DFT results

Calculations on orthorhombic BaZnOS (barium zinc oxysulfide) (Cmcm, No. 63) with DFT-HSE06 yield a theoretical direct band gap of 3.69 eV.
With DFT-r2SCAN, we obtain for hexagonal Zn3Pt2K (P6/mmm, No. 191) a G-modulus of 31 GPa and a Young's modulus of 81 GPa.